Calculated properties

Q: What does r²SCAN give for Mn₃Ru₄Zn (R-3m) (keeping the Ta₃Ru₄Zn lattice) (remark: doubtful)?
A: The DOS within ~0.2 eV of EF is 0.760 states/eV per atom, the spin polarization near the Fermi level is 33.70 % and the highest spin magnetic moment among all atomic sites is 3.843 μ_B.

Q: What does r2SCAN with spin–orbit coupling give for BiTiRuO6 (P312)?
A: The magnetocrystalline anisotropy energy per unit volume is 0.20 MJ/m³ and the anisotropy energy E_ani is 0.14 meV per magnetic atom.

Q: What does HSE06 give for ZrTi₄S₈ (R-3m)?
A: The calculated VBM–CBM gap is 0.00 eV.

Q: What does r2SCAN+rVV10 give for IrIn₃F (Cmmm)?
A: The λ_dip (reflectance) is 590 nm and the minimum reflectance of the dip is 11 %.

Task: estimate the r2SCAN with HSE06 band edges result for a magnesium substitutional on yttrium (Mg_Y) in Y₃ScO₆ (R-3) (at the defect's most favorable μ limit) (remark: further charges may be stable).
Answer: formation energy (charge +1, Fermi level at VBM) 1.59 eV, formation energy (charge 0, Fermi level at VBM) 2.32 eV and formation energy (charge -1, Fermi level at VBM) 3.58 eV

Q: What does PBEsol give for C1b NiMnSb (110) (t_film = 10.3 Å)?
A: The workfunction is 4.51 eV.

Task: estimate the r2SCAN+rVV10 result for the tetragonal BaSrTi₂O₆(110) [perovskite (100)]/cubic CdS(110) interface.
Answer: work of separation per unit area 0.738 J/m^2, shortest interatomic distance across the interface 2.37 angstrom and interface dipole -0.812 eV

Task: estimate the r²SCAN result for MgV₂Ga₄ (I4/mmm).
Answer: K0 100 GPa